DFT results

DFT-r2SCAN gives Sr4AgZn3 (space group Pmm2) a unit cell volume (8 atoms) of 252.2 Å³.